Task: estimate the r2SCAN shifted to the HSE06 gap result for tetragonal Sr2SnO4 [P42/ncm, #138].
Answer: energy at which direct absorption first reaches 1 per micrometre 4.86 eV, theoretical optical absorption onset relative to Eg 0.29 eV, energy at which direct absorption first reaches 10 per micrometre 5.57 eV, α at 589 nm (direct transitions only) 0.00 per μm and ideal solar cell efficiency for a 0.5 μm thick absorber with direct absorption only 0.0 %

Q: What does r2SCAN shifted to the HSE06 gap give for rhombohedral LiGa(CO3)2 [R-3, #148]?
A: The energy at which direct absorption first reaches 1 per micrometre is 6.68 eV, the theoretical optical absorption onset relative to Eg is 0.81 eV, the energy at which direct absorption first reaches 10 per micrometre is 7.03 eV, the α at 589 nm (direct transitions only) is 0.00 per μm and the ideal solar cell efficiency for a 0.5 μm thick absorber with direct absorption only is 0.0 %.

Task: estimate the r2SCAN+rVV10 shifted to the HSE06 gap result for monoclinic Sr2GeS4 [P21/m, #11].
Answer: energy at which direct absorption first reaches 1 per micrometre 3.54 eV, theoretical optical absorption onset relative to Eg 0.12 eV, energy at which direct absorption first reaches 10 per micrometre 4.48 eV, α at 589 nm (direct transitions only) 0.00 per μm and ideal solar cell efficiency for a 0.5 μm thick absorber with direct absorption only 1.0 %

Q: What does r2SCAN shifted to the HSE06 gap give for monoclinic Nb15MoO40F [C2, #5]?
A: The energy at which direct absorption first reaches 1 per micrometre is 4.07 eV, the theoretical optical absorption onset relative to Eg is 0.77 eV, the energy at which direct absorption first reaches 10 per micrometre is 4.41 eV, the α at 589 nm (direct transitions only) is 0.00 per μm and the ideal solar cell efficiency for a 0.5 μm thick absorber with direct absorption only is 0.1 %.